Calculations on BaAuSi (space group #198) with r2SCAN yield a permittivity at 633 nm (ε1) of 5.8 and a permittivity at 633 nm (ε2) of 13.